Simulation summary

| formula | symmetry | method | largest principal value of the r2SCAN BTE lattice thermal conductivity tensor at 300 K [W m⁻¹ K⁻¹] |
|---|---|---|---|
| tetragonal BaN2Zr | P4/nmm | r2SCAN | 5.69 |